Crystal & Space group & System & experimental value & Theory & Remark & Result \\
\hline
Al$_2$PbBr$_6$ & R3 & lattice parameters set to Ga$_2$PbBr$_6$ values & - & HSE06+D3 & - & computed energy band gap 3.29 eV \\
B1 ZrN & - & - & formation enthalpy -365.5 kJ/mol (B1) & r²SCAN+rVV10 & - & formation energy from the elements -2.02 eV/atom \\
Sc$_6$AlP$_2$Se$_3$ & C2/m & - & - & r²SCAN & - & avg. Bader vol. (Sc) 11.5 Å^3; avg. Bader vol. (Al) 29.7 Å^3; avg. Bader vol. (P) 28.0 Å^3; avg. Bader vol. (Se) 29.3 Å^3 \\
Ba2GaNpO6 & Fm-3m & - & - & r²SCAN & - & ΔE$_{hull}$ 10 meV atom⁻¹; atomization energy per atom 5.84 eV/atom; mass per unit volume 7.85 g/cm3; ΔE$_f$ with SOC -3.025 eV/atom \\
Sr2YAlTe5 & Cmc21 & Mg on Al's site & - & r²SCAN+rVV10 with HSE06 band edges & - & (+/0) level relative to the valence band maximum 0.17 eV; (+/0) level's depth below the conduction band minimum 1.60 eV; (0/-) level relative to the valence band maximum 0.17 eV; (0/-) level's depth below the conduction band minimum 1.59 eV \\
BaCaMgP2 & Cmc21 & at 600 K & - & r²SCAN+rVV10 & - & phonon thermal conductivity along the a axis 1.9 W/(m·K); lattice thermal conductivity κ$_l$ in the b direction 1.1 W/(m·K); lattice thermal conductivity κ$_l$ in the c direction 1.4 W/(m·K) \\
Mg$_4$SSe$_3$ & Pm$\bar{3}$m & - & - & r²SCAN & without LO-TO splitting & highest-frequency Γ mode without LO–TO splitting 238 cm-1 \\
V9O22 & P1 & - & - & r²SCAN+U & - & volume 11.8 Å^3/atom \\
Nb$_6$P$_2$N & C2/m & - & - & r²SCAN & - & elastic stiffness constant C$_{44}$ 123 GPa; elastic stiffness constant C$_{55}$ 122 GPa; elastic stiffness constant C$_{66}$ 139 GPa; elastic stiffness constant C$_{15}$ 3.8 GPa; elastic stiffness constant C$_{25}$ 6.5 GPa; elastic stiffness constant C$_{35}$ -10.7 GPa \\
CdCl2-type NiI$_2$ & - & - & - & rev-vdW-DF2 & - & volume 28.2 Å^3/atom \\
TaNiPt & Ama2 & - & - & r²SCAN & - & tantalum electric field gradient (V$_{zz}$) -5.62 ×10²¹ V/m²; magnitude of the Ta quadrupole coupling constant 431 MHz; maximum tantalum nuclear quadrupole resonance (NQR) frequency 92.1 MHz; nickel electric field gradient (V$_{zz}$) -2.81 ×10²¹ V/m²; EFG asymmetry parameter η at the Ni site 0.07 \\
InSiSe$_3$ & C2/m & Br$_{Se}$, Wyckoff 4i, at 0.31 0 0.39 in direct coordinates & - & r²SCAN+rVV10 with HSE06 band edges & - & (+/-) level relative to the valence band maximum 0.97 eV; (+/-) level's depth below the conduction band minimum 0.29 eV \\
LiHf$_3$N$_4$ & Pm$\bar{3}$m & spin-orbit: if heavy & - & Ziman's formula (on r²SCAN's electron-phonon coupling, with PBEsol's spin-orbit correction) & - & temperature coefficient of the phonon-limited resistivity at 300 K (r2SCAN, with any spin-orbit correction) 0.464 % per K \\
Ti4ZnN2 & Cmcm & (130) surface & - & r²SCAN & on (130), N next to Ti, H to Ti and Zn & E$_{ads}$(dissociated NH$_3$, adjacent fragments, r2SCAN) -2.00 eV \\
Sr$_4$PSbICl & P2/m & - & - & r²SCAN & - & formation energy from the elements -1.73 eV/atom \\
Ga2HfO5 & Cmcm & - & - & LDA & doubtful & reciprocal of the direction-averaged inverse hole effective mass 1.148 m_e \\
Ta$_3$CSb & Cmcm & - & - & r²SCAN & - & product of resistivity and electron mean free path along the least favourable axis 25.0 ×10⁻¹⁶ Ω m² \\
Li$_3$Ca$_2$SbO$_6$ & C2/m & - & - & r²SCAN & - & bulk modulus B$_0$ 81 GPa \\
KLaMo$_2$O$_8$ & P$\bar{3}$m1 & - & - & r²SCAN & - & ΔE$_{hull}$ 64 meV atom⁻¹; atomization energy per atom 5.81 eV/atom; mass per unit volume 3.43 g/cm3 \\
Li3Al2 & R-3m & - & - & r²SCAN & - & formation energy from the elements -0.19 eV/atom \\
Zn$_2$ZrF$_8$ & C2/m & - & - & r²SCAN & - & m$_e$* (16° from [001]) 0.93 m_e; effective electron mass at 16° to the a* axis 0.95 m_e; electron effective mass m$_e$* along the b direction 0.99 m_e \\
Al (100)–single-layer BiOBr interface & - & - & - & r²SCAN+rVV10 & - & rigid work of separation 0.268 J m⁻²; sheet-to-surface distance 3.50 angstrom; contact work function 4.31 eV; change in E$_{vac}$ after adding the 2D layer 0.185 eV \\
CuZn$_2$AlSe$_4$ & I$\bar{4}$2m & H$_{i}$, at the chemical potential limit most favorable to the defect & - & r²SCAN with HSE06 band edges & - & ΔE$_f$(q = +1) with the Fermi energy at the VBM 0.87 eV; ΔE$_f$(q = 0) with the Fermi energy at the VBM 2.27 eV; ΔE$_f$(q = -1) with the Fermi energy at the VBM 3.41 eV \\
Mo (110)–single-layer TiS$_3$ interface & - & - & - & r²SCAN+rVV10 & the sheet didn't stay whole & rigid work of separation 5.874 J m⁻²; sheet-to-surface distance 1.789 angstrom; contact work function 4.723 eV; change in E$_{vac}$ after adding the 2D layer 0.103 eV \\
Pd$_2$Si/InP (001) metal-semiconductor junction & - & - & - & r²SCAN & - & energy per unit interface area 0.804 J m⁻² \\
ZrOS & P2$_1$3 & holes & - & r²SCAN + spin-orbit coupling & - & thermoelectric power (TEP) at 600 K with doping of 1e+18 per cubic centimetre 671 μV/K; thermoelectric power (TEP) at 600 K with doping of 1e+19 per cubic centimetre 473 μV/K; thermoelectric power (TEP) at 600 K with doping of 1e+20 per cubic centimetre 282 μV/K; thermoelectric power (TEP) at 600 K with doping of 1e+21 per cubic centimetre 124 μV/K \\
Y$_2$IrGa$_2$ & C2/m & - & - & r²SCAN & - & elastic stiffness constant C$_{46}$ 2.4 GPa \\
Ge$_2$Bi$_2$Se$_5$(010) surface & Cm & 11.5 Å thin film & - & PET-OMAD-S (machine-learned potential) & - & surface energy per unit area 0.15 J m⁻² \\
In$_3$Y$_2$SbTe$_6$ & Cm & - & - & r²SCAN & - & volume 35.0 Å^3/atom \\
AgLu$_2$AsSe$_2$ & I$\bar{4}$m2 & lattice parameters set to AgIn$_2$AsSe$_2$ values & - & r²SCAN & - & computed energy band gap 1.32 eV \\
ScHf$_2$ZrN$_4$ & P2/m & - & - & r²SCAN & - & formation energy from the elements -2.02 eV/atom \\
IrCuHgGa & I$\bar{4}$m2 & - & - & PET-MAD-S 1.6 (machine-learned potential) & doubtful: it relaxed to a cell whose proportions differ from the given one's by over 8% & shear modulus (VRH average) 16.88 GPa; E$_{VRH}$ 48.90 GPa; C$_{11}$ 160.4 GPa; C$_{12}$ 146.3 GPa; C$_{13}$ 156.0 GPa; C$_{33}$ 215.5 GPa \\